First-principles data

[r²SCANh] GaAlTe2 (I-42d): net magnetic moment per f.u. = 0.00 Bohr magnetons
[r2SCAN] potassium calcium fluoride K2CaF4 (I4/mmm, No. 139): net magnetic moment per f.u. = 0.00 Bohr magnetons
[r²SCAN+rVV10] gadolinium aluminum oxide Gd3AlO (Pm-3m, No. 221): net magnetic moment per f.u. = 0.00 Bohr magnetons
[r²SCAN+rVV10] NaNi2TeO6 (R3, No. 146): net magnetic moment per f.u. = 0.00 Bohr magnetons
[PBE] rock-salt FeN (remark: not the ground state): net magnetic moment per f.u. = 2.23 Bohr magnetons
[r2SCAN] Cu2CdSnSe3S (Cm): net magnetic moment per f.u. = 0.00 Bohr magnetons
[r²SCAN+rVV10] barium strontium technetium oxide BaSrTcO4 (P4/nmm, No. 129): net magnetic moment per f.u. = 0.00 Bohr magnetons
[TASK] BaNiZnF6 (P312) (remark: another spin order may be lower): net magnetic moment per f.u. = 2.00 Bohr magnetons
[r2SCAN] magnesium beryllium selenide MgBe2Se3 (Cmc2_1, No. 36): net magnetic moment per f.u. = 0.00 Bohr magnetons
[r²SCAN+U] lithium cobalt chloride Li6CoCl8 (Fm-3m, No. 225): net magnetic moment per f.u. = 0.00 Bohr magnetons
[r²SCAN+U] strontium cobalt oxide SrCoO2 (Pnma, No. 62): net magnetic moment per f.u. = 0.00 Bohr magnetons
[r2SCAN] barium yttrium phosphide Ba3Y2P4 (P-1, No. 2): net magnetic moment per f.u. = 0.00 Bohr magnetons
[r2SCAN] Ti9Si2C6 (P-31m): net magnetic moment per f.u. = 0.00 Bohr magnetons
[HSEsol] CaAs2O6 (P-31m, No. 162): net magnetic moment per f.u. = 0.00 Bohr magnetons
[PBE] TiO2(H): net magnetic moment per f.u. = 0.00 Bohr magnetons
[r2SCAN] lithium ruthenium fluoride LiRuF4 (P2_1/c, No. 14): net magnetic moment per f.u. = 1.00 Bohr magnetons